## tetragonal ThNi2Si2 in P4/nmm, No. 129
r²SCAN results
hardening of the highest Raman-active phonon for 1% linear compression: 19.5 cm-1